Formula	Symmetry	System	Method	Remark	Result
Y5In2Ge	I4/mcm	-	r2SCAN	-	V/N 27.7 Å³ per atom
C16H11BrO	P21/c	at 3 GPa	r2SCAN+D3(BJ)	doubtful: the cell isn't fully relaxed	harmonic mean of the directional hole effective masses 2.694 m_0
KSrCu2Cl6	P-1	-	r2SCAN+U+rVV10	-	V/N 29.0 Å³ per atom
CuMnAsO6	P-31c	-	r2SCAN+U	-	partial DOS of Cu 3d states at EF per eV and Cu atom 0.47; partial DOS of Mn 3d states at EF per eV and Mn atom 0.17; partial DOS of As 4s states at EF per eV and As atom 0.004; partial DOS of As 4p states at EF per eV and As atom 0.008; partial DOS of O 2p states at EF per eV and O atom 0.25
CuNi2Sn	Pmmn, No. 59	-	r2SCAN	-	intraband plasma frequency 6.10 eV; rms electron group velocity at EF 6.09 ×10⁵ m/s; product of electrical resistivity ρ and carrier mean free path λ 8.76 ×10⁻¹⁶ Ω m²; minimum unscreened plasma frequency 4.83 eV; highest plasma frequency ωp in any direction 6.99 eV; product of resistivity and electron mean free path along the most favourable axis 6.78 ×10⁻¹⁶ Ω m²
CrInMnS4	Imma, No. 74	-	r2SCAN	-	phonon cutoff frequency 374 cm-1; highest longitudinal-optic mode frequency at the Brillouin zone centre 374 cm-1; mean vibrational frequency 218 cm-1; Debye characteristic temperature from the first moment of the phonon spectrum 418 K; largest frequency gap in the phonon band structure 0 cm-1; vibrational zero-point energy 40.5 meV atom⁻¹
O15Pb5TiZr4	Cm, No. 8	-	r2SCAN	-	Vzz(Ti) 5.61 ×10²¹ V/m²; asymmetry parameter of the electric field gradient at Ti 0.99; modulus of the titanium nuclear quadrupole coupling e²Qq/h 33.5 MHz; frequency of the uppermost Ti NQR line 6.42 MHz
Zr0.5Hf0.5SiO4	I41/amd, No. 141	random solid solution	r2SCAN	-	average Hf–O bond length 2.19 Å; average Zr–O bond length 2.20 Å